r²SCAN gives the (01-12) BaNiCo₃O₈ surface (space group R-3m, no. 166) (2 O termination above 2 Co) an electron work function of 6.0 eV.